CsK$_2$LiI$_4$ (Cmcm, no. 63) / r2SCAN+rVV10 / volume of the conventional unit cell 1380 Å³ / number of formula units Z 4
MnCoNi (I4mm, no. 107) / SevenNet-l3i5 (machine-learned potential) (remark: not the ground state) / conventional cell volume (Z = 2) 66.13 Å³ / volume per atom 11.02 Å³
MgTaOsIr (F$\bar{4}$3m, no. 216) / r2SCAN / cell volume (Z = 4) 244.3 Å³
SnHgS$_2$ (Pm, no. 6) / LDA / cell volume 84.70 Å³ / number of atoms in the cell 4
Sr$_3$Ga$_2$As$_4$ (C2/c, no. 15) / r2SCAN+rVV10 / unit cell volume 960.5 Å³ / number of atoms in the cell 36
CrPO2S2 (Cmmm) / MACE-MPA-0 (machine-learned potential) (remark: doubtful: it relaxed to a cell whose proportions differ from the given one's by over 8%) / unit cell volume (Z = 2) 158.4 Å³
Nb$_9$C$_6$Sb$_2$ (Cm, no. 8) / r2SCAN / conventional cell volume 495.4 Å³ / number of atoms in the cell 34
HfTa$_3$ (P$\bar{6}$m2, no. 187) / PBEsol / unit-cell volume 75.06 Å³ / number of atoms in the cell 4
TiRh$_6$Au$_2$ (Immm, no. 71) / SOGGA / unit-cell volume 254.9 Å³ / number of formula units Z 2
wolframite-type ScTaO$_4$ / PBEsol / unit-cell volume (Z = 2) 138.6 Å³ / volume per atom 11.55 Å³
In$_3$Al$_3$AsN$_4$Sb (Cm, no. 8) / r2SCAN / volume of the unit cell 397.7 Å³ / number of atoms in the cell 24 / volume per atom 16.57 Å³
Au$_3$InSb$_2$ (I4/mmm, no. 139) / PET-OMat-S (machine-learned potential) / unit cell volume 286.3 Å³ / number of atoms in the cell 12